We ran vdW-DF2 on MgZr$_{2}$C in R3m and found that its density of states N(E) averaged over approximately E$_{F}$ ± 0.2 eV is 0.716 states/eV per atom and its Fermi velocity averaged over the Fermi surface is 2.894 10⁵ m/s.
We ran DFT-r2SCAN on cubic Cs2LaO6Ru in Fm-3m and found that its density of states N(E) averaged over approximately E$_{F}$ ± 0.2 eV is 0.603 states/eV per atom.
We ran PBEsol+SOC on Nb$_{2}$Fe$_{3}$Ni in R-3m (magnetic configuration: parallel) and found that its density of states N(E) averaged over approximately E$_{F}$ ± 0.2 eV is 0.996 states/eV per atom, its highest spin magnetic moment among all atomic sites is 1.142 μB and its maximum on-site orbital magnetic moment (absolute value) is 0.035 μB.
When a (001) film of IrPt (thickness: approx. 8 Å) is calculated with TM, the density of states N(E) averaged over approximately E$_{F}$ ± 0.2 eV is 1.264 states/eV per atom.
We ran DFT-HSE06 on LaCuSi in P6$_{3}$/mmc and found that its density of states N(E) averaged over approximately E$_{F}$ ± 0.2 eV is 0.191 states/eV per atom.
When Zr$_{3}$NO in R-3 (+3.38% [1-100]/[0001] shear strain) is calculated with DFT-r2SCAN, the density of states N(E) averaged over approximately E$_{F}$ ± 0.2 eV is 0.451 states/eV per atom, the strain energy is 5.569 meV/atom and the stress in shear is 3.622 GPa.
When UCo$_{4}$Pb in F-43m is calculated with DFT-PBEsol, the density of states N(E) averaged over approximately E$_{F}$ ± 0.2 eV is 1.169 states/eV per atom.
We ran r²SCAN+rVV10 on SnIn$_{2}$Se$_{2}$Te$_{2}$ in R3m and found that its density of states N(E) averaged over approximately E$_{F}$ ± 0.2 eV is 0.224 states/eV per atom.
We ran DFT-PBEsol on Ni3Au3Sn2 in Pm and found that its density of states N(E) averaged over approximately E$_{F}$ ± 0.2 eV is 0.515 states/eV per atom.
When Pt3AgSi6 in R-3m is calculated with DFT-r2SCAN, the density of states N(E) averaged over approximately E$_{F}$ ± 0.2 eV is 0.175 states/eV per atom.
When IrRhPd in P-3m1 is calculated with HSE03, the density of states N(E) averaged over approximately E$_{F}$ ± 0.2 eV is 1.032 states/eV per atom.
We ran DFT (LDA) on HfZr$_{2}$Se$_{3}$Te$_{3}$ in P3m1 (pressure: 1.5 GPa) and found that its density of states N(E) averaged over approximately E$_{F}$ ± 0.2 eV is 0.259 states/eV per atom.